Simulation summary

| compound | symmetry | method | unit cell volume [Å³] | number of formula units Z |
|---|---|---|---|---|
| beryllium molybdenum oxide (BeMoO$_{4}$) | F$\bar{4}$3m, #216 | PET-OMat-S+D3(BJ) (machine-learned potential) | 474.5 | 4 |